{"compound": "Gd4Zr3O12 (gadolinium zirconium oxide)", "space_group": "P-1, No. 2", "method": "r2SCAN and HSE06", "band center of the strongest IR absorption [cm-1]": 257, "IIR of the strongest band [km/mol]": 2120, "infrared intensity sum [km/mol]": 19887, "highest polar LO phonon frequency [cm-1]": 720}
{"compound": "CaAgInF6 (calcium silver indium fluoride)", "space_group": "P42nm, No. 102", "method": "r²SCAN", "band center of the strongest IR absorption [cm-1]": 445, "IIR of the strongest band [km/mol]": 379, "infrared intensity sum [km/mol]": 2053, "highest polar LO phonon frequency [cm-1]": 522}
{"compound": "cristobalite-type BPO4", "space_group": "I-4, No. 82", "method": "r²SCAN", "band center of the strongest IR absorption [cm-1]": 1074, "IIR of the strongest band [km/mol]": 1792, "infrared intensity sum [km/mol]": 5994, "highest polar LO phonon frequency [cm-1]": 1273}
{"compound": "KHo2CuSe4 (potassium holmium copper selenide)", "space_group": "Cmcm, No. 63", "method": "r2SCAN+rVV10 and r2SCAN", "band center of the strongest IR absorption [cm-1]": 164, "IIR of the strongest band [km/mol]": 300, "infrared intensity sum [km/mol]": 1649, "highest polar LO phonon frequency [cm-1]": 221}
{"compound": "BaLaCuSeS2", "space_group": "Cmcm, No. 63", "method": "r2SCAN+rVV10 and r2SCAN", "band center of the strongest IR absorption [cm-1]": 197, "IIR of the strongest band [km/mol]": 610, "infrared intensity sum [km/mol]": 1842, "highest polar LO phonon frequency [cm-1]": 283}
{"compound": "Zn4P6ON12", "space_group": "I-43m, No. 217", "method": "r²SCAN", "band center of the strongest IR absorption [cm-1]": 1028, "IIR of the strongest band [km/mol]": 11621, "infrared intensity sum [km/mol]": 26772, "highest polar LO phonon frequency [cm-1]": 1156}
{"compound": "RbSbF6", "space_group": "R-3, No. 148", "method": "r²SCAN", "band center of the strongest IR absorption [cm-1]": 634, "IIR of the strongest band [km/mol]": 523, "infrared intensity sum [km/mol]": 1219, "highest polar LO phonon frequency [cm-1]": 680}
{"compound": "BaSr(SO4)2", "space_group": "P-3m1, No. 164", "method": "r²SCAN", "band center of the strongest IR absorption [cm-1]": 1095, "IIR of the strongest band [km/mol]": 4280, "infrared intensity sum [km/mol]": 6955, "highest polar LO phonon frequency [cm-1]": 1198}
{"compound": "LuCuS2 (lutetium copper sulfide)", "space_group": "Pnma, No. 62", "method": "r²SCAN", "band center of the strongest IR absorption [cm-1]": 190, "IIR of the strongest band [km/mol]": 475, "infrared intensity sum [km/mol]": 1364, "highest polar LO phonon frequency [cm-1]": 372}
{"compound": "InP3O9", "space_group": "Cc, No. 9", "method": "r²SCAN", "band center of the strongest IR absorption [cm-1]": 1087, "IIR of the strongest band [km/mol]": 1594, "infrared intensity sum [km/mol]": 10287, "highest polar LO phonon frequency [cm-1]": 1330}
{"compound": "Cs3ZnCl5", "space_group": "I4/mcm", "method": "r2SCAN+rVV10 and r2SCAN", "band center of the strongest IR absorption [cm-1]": 291, "IIR of the strongest band [km/mol]": 235, "infrared intensity sum [km/mol]": 836, "highest polar LO phonon frequency [cm-1]": 310}
{"compound": "xenotime-type DyAsO4", "method": "r²SCAN", "band center of the strongest IR absorption [cm-1]": 793, "IIR of the strongest band [km/mol]": 1638, "infrared intensity sum [km/mol]": 3903, "highest polar LO phonon frequency [cm-1]": 938}
{"compound": "SrAgSeF", "space_group": "P4/nmm", "method": "r²SCAN", "band center of the strongest IR absorption [cm-1]": 224, "IIR of the strongest band [km/mol]": 311, "infrared intensity sum [km/mol]": 957, "highest polar LO phonon frequency [cm-1]": 365}
{"compound": "Cu2AuPS4", "space_group": "I-42m, No. 121", "method": "r²SCAN", "band center of the strongest IR absorption [cm-1]": 451, "IIR of the strongest band [km/mol]": 1404, "infrared intensity sum [km/mol]": 2220, "highest polar LO phonon frequency [cm-1]": 485}
{"compound": "In2SiS3", "space_group": "P-1, No. 2", "method": "r2SCAN+rVV10 and r2SCAN", "band center of the strongest IR absorption [cm-1]": 493, "IIR of the strongest band [km/mol]": 670, "infrared intensity sum [km/mol]": 2638, "highest polar LO phonon frequency [cm-1]": 572}
{"compound": "Ca3Mn2O7", "space_group": "I4/mmm", "method": "r2SCAN+U and PBEsol+U", "band center of the strongest IR absorption [cm-1]": 607, "IIR of the strongest band [km/mol]": 7051, "infrared intensity sum [km/mol]": 19643, "highest polar LO phonon frequency [cm-1]": 805}